First-principles data

## orthorhombic La2O5Sn (Pnma)
r2SCAN results
field gradient Vzz (Sn): -6.60 ×10²¹ V/m²
field gradient's asymmetry (Sn): 0.94

## triclinic Cl7IMo2O2 (P1), P = 1 GPa
GLLB-SC results
electron effective mass: 1.61 m_e

## rhombohedral F6MnZn (R-3), absolute temperature 300 K
r²SCAN+U results
frequency below which heat is carried (50%): 61 cm-1
frequency below which heat is carried (90%): 150 cm-1

## monoclinic AsAtMnO2 (P21/m)
r2SCAN results
distance to the next valence band of its spin: 0.03 eV

## monoclinic CoFO2Sr (P21/c)
r²SCAN+U results
volume: 12.7 Å³/atom

## monoclinic Al4P6S18 (C2), absolute temperature 300 K
r²SCAN+rVV10 results
median speed (heat carriers along the worst direction): 2.2 km/s
median lifetime (heat carriers along the worst direction): 32 ps

## cubic AlCoFeNb (F-43m)
r²SCAN + spin-orbit coupling results
magnetic anisotropy constant: -0.88 MJ/m³
magnetic anisotropy energy: -0.14 meV per magnetic atom

## monoclinic CaCdMgSb2 (Cm)
LDA results
volume: 26.6 Å³/atom

## tetragonal AuNbTi2 (P4/mmm)
r2SCAN results
volume: 16.7 Å³/atom

## Ag8CuIn5 (P3m1), Pt substituting for Ag (site 2 of 8), 4.17% Pt
HISS results
remark: doubtful: the cells may differ in a second way, such as a distortion that only some of them made, so their differences needn't come from the stated change
density of states within about 0.4 eV of the Fermi level: 0.251 states/eV per atom

## tetragonal Pd9TaZr2 (P4/mmm)
r2SCAN results
states at the Fermi level: 0.65 per eV per atom

## rhombohedral AlInSe6Zn3 (R3)
LDA results
electron effective mass: 0.12 m_e

## Pnma TiB(101) on R-3m PtCoO2(0001)
r²SCAN+rVV10 results
work of separation: 6.89 J/m²
shortest distance across: 2.23 Å
contact potential: -1.36 eV

## Ca2BiInS5 (Cmc21)
r²SCAN+rVV10 results
electron effective mass: 0.30 m_e

## beta-C2CuRb
SG4 results
lowest optical phonon at the zone centre (negative if imaginary): 38.51 cm⁻¹
mean electronic relative permittivity: 3.705
long-wavelength refractive index (mean over directions): 1.925
birefringence (extraordinary less ordinary index): 0.742

## Tb2Sn2O7 (Fd-3m)
r2SCAN results
vibrational free energy (50 K): 64 meV/atom
vibrational free energy (100 K): 62 meV/atom
vibrational free energy (200 K): 52 meV/atom
vibrational free energy (298 K): 34 meV/atom
vibrational free energy (600 K): -56 meV/atom
vibrational free energy (1000 K): -232 meV/atom